Calculations on Mg₂AlTi₉N₁₂ in P3̄m1, No. 164 with r²SCAN yield a shear modulus of 206 GPa and a Young's modulus of 494 GPa. With SCAN+rVV10, we obtain for C₂H₆Hg in P2₁/c, No. 14 (remark: doubtful: it includes the strain energy of another functional's geometry) a formation energy of -0.05 eV per atom. Calculations on β-Ga₂O₃/β-Al₁.₂₅Ga₀.₇₅O₃ on β-Al₀.₂₅Ga₁.₇₅O₃(010) with a dielectric-dependent hybrid+SOC (remark: this method failed a lab check: barrier for holes) yield a hole barrier from the first layer into the second of 0.044 eV. With HSE06+D3, we obtain for 1T-HfS₂ (+1% [0001] uniaxial strain) a calculated smallest direct gap of 2.877 eV, a hole mass (harmonic mean over directions) of 0.363 m_e, an energy relative to the unstrained cell of 0.028 meV/atom and a uniaxial stress, positive in tension of 0.219 GPa. With HSE, we obtain for Mg₃Hg₂SeTe₄ in R3m, No. 160 a lattice constant a of 4.539 Å, a lattice constant c of 55.31 Å, a density of 5.368 g/cm³, a mean distance to the nearest neighbour of 2.761 Å, a shortest distance from Mg to its first shell of neighbours of 2.689 Å and a longest distance from Mg to its first shell of neighbours of 2.809 Å. Calculations on AgIn₅S₈ in P4̄2m, No. 111 with r2SCAN+rVV10 yield a bulk over shear modulus of 2.24, a longitudinal sound speed of 3.53 km/s, a transverse sound speed of 1.87 km/s, a mean sound speed of 2.09 km/s, a Debye temperature of 212 K and a minimum lattice thermal conductivity of 0.47 W/(m K). Calculations on TaPtIn in F4̄3m, No. 216 with PET-OMat-S (machine-learned potential) yield a lowest optical phonon at the zone centre (negative if imaginary) of 146.5 cm⁻¹. Calculations on Ag₅ZnGa₂ in Immm, No. 71 with r²SCAN yield a plasma frequency of 6.79 eV, a rms Fermi velocity of 10.5 ×10⁵ m/s, a resistivity times mean free path of 11.7 ×10⁻¹⁶ Ω m², a lowest plasma frequency of 5.77 eV, a highest plasma frequency of 7.37 eV and a resistivity times mean free path along best axis of 10.1 ×10⁻¹⁶ Ω m². Calculations on SrPd₂In in Pmma, No. 51 with r²SCAN yield a states at the Fermi level of 0.39 per eV per atom. With r²SCAN, we obtain for Zr₂ZnN in R3̄m, No. 166 a states at the Fermi level per eV per atom of its element (Zr 4d) of 0.63, a states at the Fermi level per eV per atom of its element (Zn 3d) of 0.012 and a states at the Fermi level per eV per atom of its element (N 2p) of 0.11. With r2SCAN+rVV10, we obtain for glassy ZnO-doped SiO₂ (5 mol% ZnO) (remark: a learned potential made the glass) a density of 2.314 g/cm³, a Young's modulus of 62.776 GPa, a mean coordination of the cations of 3.961, a mean bond length of 1.629 Å and a formation energy of -2.907 eV/atom. Calculations on AgNi₂Au₂Sn in Imm2, No. 44 with r²SCAN yield a mean distance from Au to its 6 nearest neighbours of 2.643 Å. Calculations on W₃CrPt₈ in Pmmm, No. 47 with r²SCAN yield a bulk modulus of 284 GPa. With r2SCAN+rVV10, we obtain for hexagonal WC(101̄0)/hexagonal Hf(101̄1) a work of separation of 5.43 J/m², a shortest distance across of 2.16 Å and a contact potential of 1.50 eV. With r2SCAN+U, we obtain for Bi₂FeGaO₆ in P1, No. 1 a shear modulus of 46 GPa and a Young's modulus of 116 GPa. With r2SCAN+rVV10 with HSE06 band edges, we obtain for a Sn-site vacancy (V_Sn) in Ag₂SnSe₂S in Cmc2₁, No. 36 (growth conditions most conducive to defect formation) a formation energy with Fermi level at valence band top (charge -1) of 1.83 eV, a formation energy with Fermi level at valence band top (charge -2) of 2.89 eV and a formation energy with Fermi level at valence band top (charge -3) of 4.23 eV.